1. V₄CrFe (P4/mmm): LDA cell volume 70.02 Å³, number of formula units Z 1
2. MnRuSn (C2/m): r2SCAN cell volume (24 atoms) 386.9 Å³
3. CdMnS₂ (Pmm2): MACE-MPA-0 (machine-learned potential) (remark: not the ground state) cell volume V (Z = 3) 289.3 Å³
4. RuBiO₃ (Pm3̄m): PBEsol volume of the conventional unit cell 60.32 Å³, number of formula units Z 1
5. Mn₄NiIr₃ (I4/mmm): MACE-MPA-0 (machine-learned potential) cell volume V (Z = 2) 219.6 Å³
6. simple cubic Ge (Pm-3m): r2SCAN unit-cell volume (1 atom) 19.24 Å³
7. Hg2Zn3Se3Te2 (R3m): PBEsol volume of the unit cell (hexagonal axes) 811.6 Å³, number of atoms in the cell 30
8. SbAs₃S₆ (P1̄): r2SCAN+rVV10 unit cell volume 486.2 Å³, number of formula units Z 2, volume per atom 24.31 Å³
9. Ga5Sb2As3 (I-4m2): PET-MAD-S 1.6 (machine-learned potential) unit-cell volume 503.4 Å³, number of atoms in the cell 20, volume per atom 25.17 Å³
10. SnV₂Br₆ (C2/m): r2SCAN+rVV10 volume of the conventional unit cell 1047 Å³, number of atoms in the cell 36
11. palladium pyrophosphate (C2/m): r2SCAN volume of the conventional unit cell (Z = 2) 279.2 Å³
12. EuPd2 (Fd-3m): r2SCAN+rVV10 volume of the conventional unit cell (Z = 8) 460.3 Å³
13. Sc₂NiP (Amm2): PBEsol cell volume 130.0 Å³, number of atoms in the cell 8
14. NbSSe (R3m): PBE+D3(BJ) volume of the unit cell (hexagonal axes, Z = 3) 177.1 Å³, volume per atom 19.68 Å³
15. YSH (P6̄m2): MACE-MPA-0 (machine-learned potential) volume of the conventional unit cell (3 atoms) 46.26 Å³, volume per atom 15.42 Å³
16. V₅Ru (Cmmm): HISS cell volume (Z = 2) 154.1 Å³, volume per atom 12.84 Å³
17. Mn₃As (Cmcm): r2SCAN volume of the unit cell (16 atoms) 226.4 Å³, volume per atom 14.15 Å³
18. Nb₃CrRu₄ (Im3̄m): PET-OMat-S (machine-learned potential) conventional cell volume 248.7 Å³, number of formula units Z 2
19. Cs₂RbAu₃As₂ (R3̄m): r2SCAN+rVV10 cell volume V (hexagonal axes) 763.9 Å³, number of formula units Z 3, volume per atom 31.83 Å³
20. SnB2O3F2 (P31m): HSE06 cell volume V (8 atoms) 86.18 Å³
21. Al₄NAs₃ (Amm2): r2SCAN conventional cell volume (Z = 2) 306.7 Å³
22. CrNi₆Au (P4/mmm): r2SCAN volume of the unit cell 93.12 Å³, number of formula units Z 1
23. V3Ag4 (P6/mmm): HSE06 volume of the conventional unit cell (7 atoms) 108.4 Å³
24. LaIrAl (P6̄2m): PBEsol unit-cell volume (Z = 3) 182.9 Å³